Simulation summary

[HSE06 + SOC] ordered Hg0.5Cd0.5Se (Cm, #8): undoped Seebeck coefficient at room temperature = -745 uV/K, undoped Seebeck coefficient at 600 K = -362 uV/K, undoped Seebeck coefficient at 900 K = -236 uV/K
[HSE06 + SOC] zinc-blende BP (F-43m, #216): undoped Seebeck coefficient at 900 K = -69 uV/K
[r2SCAN + SOC] Ba2Ca2BiAsO (I4mm) (remark: The undoped crystal's own electrons and holes change the coefficient by 10 μV/K or more up to 10¹⁹ per cm³ at 600 K and up to 10¹⁹ at 900 K, and the second set's often at heavier doping and lower temperature too. Those values hang on the gap, and on giving electrons and holes the same relaxation time. r2SCAN usually makes a gap too narrow. HSE06 gives these bands a gap of 0.39 eV): undoped Seebeck coefficient at 600 K = -9 uV/K, undoped Seebeck coefficient at 900 K = -8 uV/K
[r2SCAN + SOC] Ba3In2O5Te (P4/mmm, #123) (remark: The undoped crystal's own electrons and holes change the coefficient by 10 μV/K or more up to 10¹⁹ per cm³ at 300 K, up to 10²⁰ at 600 K and up to 10²⁰ at 900 K, and the second set's often at heavier doping and lower temperature too. Those values, of which some even have their sign reversed, hang on the gap, and on giving electrons and holes the same relaxation time. r2SCAN usually makes a gap too narrow. HSE06 gives these bands a gap of 0.42 eV): a-axis Seebeck coefficient α_a (undoped, T = 600 K) = -19 uV/K, a-axis Seebeck coefficient α_a (undoped, T = 900 K) = -20 uV/K, Seebeck coefficient S_c of the undoped material at room temperature = -184 uV/K, Seebeck coefficient S_c of the undoped material at 600 K = -173 uV/K, Seebeck coefficient S_c of the undoped material at 900 K = -166 uV/K
[r2SCAN + SOC] Ge2S3 (Pnma, #62) (remark: The undoped crystal's own electrons and holes change the coefficient by 10 μV/K or more up to 10¹⁹ per cm³ at 600 K and up to 10¹⁹ at 900 K, and the second set's often at heavier doping and lower temperature too. Those values, of which some even have their sign reversed, hang on the gap, and on giving electrons and holes the same relaxation time. r2SCAN usually makes a gap too narrow. HSE06 gives these bands a gap of 0.99 eV): undoped Seebeck coefficient at room temperature = -75 uV/K, undoped Seebeck coefficient at 600 K = -100 uV/K, undoped Seebeck coefficient at 900 K = -93 uV/K
[HSE06 + SOC] Ca2Mg2As2O (I4/mmm, #139): undoped Seebeck coefficient at 900 K = -465 uV/K
[HSE06 + SOC] Ag3AsS4 (Pmn2_1, #31): undoped Seebeck coefficient at 900 K = -618 uV/K
[r2SCAN + SOC] pyrite-type PdN2 (remark: The undoped crystal's own electrons and holes change the coefficient by 10 μV/K or more up to 10²⁰ per cm³ at 300 K, up to 10²¹ at 600 K and up to 10²¹ at 900 K, and the second set's often at heavier doping and lower temperature too. Those values hang on the gap, and on giving electrons and holes the same relaxation time. r2SCAN usually makes a gap too narrow. HSE06 gives these bands a gap of 0.16 eV): undoped Seebeck coefficient at room temperature = 12 uV/K, undoped Seebeck coefficient at 600 K = 9 uV/K, undoped Seebeck coefficient at 900 K = 11 uV/K
[HSE06 + SOC] Sn2S3 (P21/m): undoped Seebeck coefficient at 900 K = -125 uV/K
[r2SCAN + SOC] Cu2C3S3 (P-1, #2) (remark: The undoped crystal's own electrons and holes change the coefficient by 10 μV/K or more up to 10²¹ per cm³ at 300 K, up to 10²¹ at 600 K and up to 10²¹ at 900 K, and the second set's often at heavier doping and lower temperature too. Those values, of which some even have their sign reversed, hang on the overlap, and on giving electrons and holes the same relaxation time. r2SCAN can close a real gap. HSE06 gives these bands no gap): undoped Seebeck coefficient at room temperature = -21 uV/K, undoped Seebeck coefficient at 600 K = -34 uV/K, undoped Seebeck coefficient at 900 K = -35 uV/K
[r2SCAN + SOC] CaCdGe (P-62m, #189) (remark: The undoped crystal's own electrons and holes change the coefficient by 10 μV/K or more up to 10²⁰ per cm³ at 300 K, up to 10²⁰ at 600 K and up to 10²⁰ at 900 K, and the second set's often at heavier doping and lower temperature too. Those values, of which some even have their sign reversed, hang on the overlap, and on giving electrons and holes the same relaxation time. r2SCAN can close a real gap. HSE06 gives these bands no gap): undoped Seebeck coefficient at room temperature = -21 uV/K, undoped Seebeck coefficient at 600 K = -65 uV/K, undoped Seebeck coefficient at 900 K = -80 uV/K
[r2SCAN + SOC] chalcopyrite CdSnSb2 (remark: The undoped crystal's own electrons and holes change the coefficient by 10 μV/K or more up to 10¹⁹ per cm³ at 300 K, up to 10¹⁹ at 600 K and up to 10²⁰ at 900 K, and the second set's often at heavier doping and lower temperature too. Those values, of which some even have their sign reversed, hang on the gap, and on giving electrons and holes the same relaxation time. r2SCAN usually makes a gap too narrow): a-axis Seebeck coefficient α_a (undoped, T = 300 K) = -66 uV/K, a-axis Seebeck coefficient α_a (undoped, T = 600 K) = -89 uV/K, a-axis Seebeck coefficient α_a (undoped, T = 900 K) = -117 uV/K, Seebeck coefficient S_c of the undoped material at room temperature = -72 uV/K, Seebeck coefficient S_c of the undoped material at 600 K = -83 uV/K, Seebeck coefficient S_c of the undoped material at 900 K = -106 uV/K
[r2SCAN + SOC] Ga2Te2Se (Cc, #9): undoped Seebeck coefficient at 600 K = -388 uV/K, undoped Seebeck coefficient at 900 K = -277 uV/K
[r2SCAN + SOC] MoTe2 (P-6m2, #187) (remark: The undoped crystal's own electrons and holes change the coefficient by 10 μV/K or more up to 10¹⁹ per cm³ at 900 K, and the second set's often at heavier doping and lower temperature too. Those values hang on the gap, and on giving electrons and holes the same relaxation time. r2SCAN usually makes a gap too narrow. HSE06 gives these bands a gap of 1.17 eV): a-axis Seebeck coefficient α_a (undoped, T = 600 K) = -193 uV/K, a-axis Seebeck coefficient α_a (undoped, T = 900 K) = -115 uV/K
[HSE06 + SOC] ZnIn2TeSe3 (P1): undoped Seebeck coefficient at 900 K = -480 uV/K
[HSE06 + SOC] Cu2SiS3 (Imm2): undoped Seebeck coefficient at 600 K = -344 uV/K, undoped Seebeck coefficient at 900 K = -269 uV/K
[HSE06 + SOC] SrInAs (Pnma, #62): Seebeck coefficient S_c of the undoped material at room temperature = -54 uV/K, Seebeck coefficient S_c of the undoped material at 600 K = -79 uV/K, Seebeck coefficient S_c of the undoped material at 900 K = -89 uV/K
[HSE06 + SOC] ordered Mg0.5Cd0.5Te (P3m1, #156): a-axis Seebeck coefficient α_a (undoped, T = 900 K) = -614 uV/K, Seebeck coefficient S_c of the undoped material at 900 K = -172 uV/K
[HSE06 + SOC] TlInS2-III: a-axis Seebeck coefficient α_a (undoped, T = 600 K) = -574 uV/K, a-axis Seebeck coefficient α_a (undoped, T = 900 K) = -394 uV/K, Seebeck coefficient S_c of the undoped material at 600 K = 376 uV/K, Seebeck coefficient S_c of the undoped material at 900 K = 271 uV/K